Simulation summary

[r2SCAN+rVV10] monoclinic BaHfS3 in C2/m: shortest Hf–S bond length = 2.53 Å, shortest Ba–S bond length = 3.17 Å
[r²SCAN] orthorhombic La2Mn3Sn5 in Ibam: shortest Mn–Sn bond length = 2.64 Å, shortest La–Sn bond length = 3.29 Å